First-principles data

r2SCAN predicts that Ta₂RuPt in P4/mmm, #123 has a ρλ along the worst axis of 6.87 ×10⁻¹⁶ Ω m².